| Crystal | Space group | Functional | Result |
|---|---|---|---|
| B$_2$CTe | I$\bar{4}$2d, tetragonal | GGA-PBEsol | frequency of the lowest Γ-point optical mode (negative values denote imaginary frequencies) 172.9 1/cm; linear CTE α$_{avg}$ (300 K) 4.108 ppm/K; linear thermal expansivity normal to the c-axis at 300 K 5.192 ppm/K; c-axis coefficient of thermal expansion (CTE) at 300 K 1.939 ppm/K; thermodynamic Grüneisen parameter γ$_{th}$ at 300 K 0.934; heat capacity C$_p$ at 300 K 62.76 J/(mol K) |
| C54 TiGe$_2$ | Fddd, orthorhombic | PBEsol+DMFT | electronic specific-heat coefficient γ 2.886 mJ/(mol K²) |